First-principles data

Q: What does DFT-r2SCAN give for Mn3Fe8Si5 [Pm-3m]?
A: The volume of the conventional unit cell (16 atoms) is 169.9 Å³.

Task: estimate the r2SCAN+rVV10 result for Ti3RhNi2 [P4/mmm].
Answer: conventional cell volume (6 atoms) 82.14 Å³

Q: What does r2SCAN+D3(BJ)-ATM give for Ga [Cmcm]?
A: The conventional cell volume (4 atoms) is 71.38 Å³.

Task: estimate the MACE-MPA-0 (machine-learned potential) result for Ir2Pt2Ni3Al7 [P4/mmm].
Answer: conventional cell volume 185.5 Å³ and number of atoms in the cell 14

Task: estimate the r2SCAN+rVV10 result for RbPb4(AsO4)3 [P6_3].
Answer: unit cell volume (Z = 2) 656.8 Å³ and volume per atom 16.42 Å³

Task: estimate the DFT-HSE06 result for K4MgPtS4 [Pccm].
Answer: unit cell volume (20 atoms) 537.8 Å³

Q: What does DFT-r2SCAN give for CoSnBr5F [P2_1]?
A: The unit cell volume (Z = 2) is 469.3 Å³ and the volume per atom is 29.33 Å³.

Task: estimate the DFT-PBEsol result for IrPt [I41/amd].
Answer: unit cell volume 116.2 Å³ and number of formula units Z 4

Task: estimate the DFT-PBEsol result for Zn2SnSiN4 [Pc].
Answer: conventional cell volume 188.1 Å³, number of formula units Z 2 and volume per atom 11.76 Å³

Task: estimate the PET-MAD-S 1.6 (machine-learned potential) result for Ag [Cmcm].
Answer: unit cell volume 69.88 Å³ and number of atoms in the cell 4

Q: What does r2SCAN+rVV10 give for PmTb2In3Te6 [C2/m]?
A: The unit cell volume is 808.1 Å³ and the number of formula units Z is 2.

Q: What does DFT-HSE06 give for BaYPt2 [P4/mmm]?
A: The unit cell volume is 98.00 Å³, the number of formula units Z is 1 and the volume per atom is 24.50 Å³.